MoPt₅ (Cmmm, no. 65) / SOGGA11 / unit-cell volume (Z = 2) 182.0 Å³
Mg2ZnBN3 (I4/mmm) / MACE-MPA-0 (machine-learned potential) / unit-cell volume (28 atoms) 303.2 Å³
Ga₃Sc₅ (P6₃/mcm, no. 193) / revPBE / unit-cell volume 346.9 Å³ / number of formula units Z 2
CoCrFeO₄ (P4₁, no. 76) / r2SCAN+U / unit-cell volume (Z = 4) 291.5 Å³ / volume per atom 10.41 Å³
CrCuO₄Pt (P4₁22, no. 91) / r2SCAN+U / unit-cell volume (28 atoms) 308.3 Å³
AlO₆Ta₃ (P6₃22, no. 182) / DFT-r2SCAN / unit-cell volume (Z = 2) 218.2 Å³ / volume per atom 10.91 Å³
CdI2-type HfSe₂ / r2SCAN+D3(BJ)+SOC / unit-cell volume (3 atoms) 75.57 Å³
As₂MgSe₂Sr₃Zn (R3m, no. 160) / r2SCAN+rVV10 / unit-cell volume (hexagonal axes, 27 atoms) 713.6 Å³
WC-type NTa / DFT-PBEsol / unit-cell volume (2 atoms) 21.26 Å³
Ti3RePd10Cu2 (Pmmm) / SevenNet-l3i5 (machine-learned potential) / unit-cell volume 238.0 Å³ / number of atoms in the cell 16
As₃GaIn₅Sb₃ (Cm, no. 8) / optB88-vdW / unit-cell volume (24 atoms) 775.0 Å³ / volume per atom 32.29 Å³
GaGe₂ScTe₅ (P3m1, no. 156) / rev-vdW-DF2 / unit-cell volume 250.7 Å³ / number of atoms in the cell 9 / volume per atom 27.85 Å³
MgZn2SSe2 (Cm) / r2SCAN+D3(BJ)-ATM / unit-cell volume (12 atoms) 269.4 Å³
In3NSb2 (P3m1) / DFT-PBEsol / unit-cell volume (6 atoms) 165.2 Å³
Pd5Ag (P4/mmm) / EAM (force field) / unit-cell volume 90.42 Å³ / number of formula units Z 1
cryolite-type F₆InNa₃ / DFT-PBE / unit-cell volume (Z = 2) 285.4 Å³ / volume per atom 14.27 Å³
Zn2SnSiN4 (Pc) / DFT-PBE / unit-cell volume 194.5 Å³ / number of atoms in the cell 16
Ba24Bi15SbO64 (R3m) / DFT-r2SCAN / unit-cell volume (hexagonal axes, Z = 3) 5775 Å³
CdCsLiSe₂ (I-4m2, no. 119) / MACE-MPA-0+D3(BJ) (machine-learned potential) / unit-cell volume (Z = 2) 280.0 Å³
zircon-type BNbO₄ / optB86b-vdW / unit-cell volume (Z = 4) 214.8 Å³
O₄SiTi (P2/c, no. 13) / DFT-r2SCAN / unit-cell volume (12 atoms) 107.1 Å³
V5Pt (Cmmm) / PET-OMat-S (machine-learned potential) / unit-cell volume 164.3 Å³ / number of atoms in the cell 12 / volume per atom 13.69 Å³
MoNb₃W₂ (P4/mmm, no. 123) / DFT-PBEsol / unit-cell volume (Z = 1) 98.28 Å³
Co₆NbW (Pmm2, no. 25) / MACE-MPA-0 (machine-learned potential) / unit-cell volume 95.87 Å³ / number of atoms in the cell 8
HfPt2Zn (Fm-3m) / DFT-r2SCAN / unit-cell volume 260.8 Å³ / number of atoms in the cell 16
AlB₃N₃P (R3m, no. 160) / DFT-HSE06 / unit-cell volume (hexagonal axes) 203.2 Å³ / number of formula units Z 3 / volume per atom 8.465 Å³
PdCuO2 (C2/m) / DFT-PBEsol / unit-cell volume (16 atoms) 201.1 Å³ / volume per atom 12.57 Å³
Sc2Hf2Zr5 (C2/m) / DFT-r2SCAN / unit-cell volume (18 atoms) 419.9 Å³
AlN / DFT (LDA) / unit-cell volume (Z = 2) 40.84 Å³
AlO₃Y (P3m1, no. 156) / PET-OMAD-S (machine-learned potential) / unit-cell volume 59.28 Å³ / number of formula units Z 1
Zr2Pt2GaBi (I-42d) / r2SCAN+rVV10 / unit-cell volume 507.2 Å³ / number of formula units Z 4
CsN₄₄Si₂₂Ti₂W₉ (Pm, no. 6) / DFT-r2SCAN / unit-cell volume (Z = 1) 1043 Å³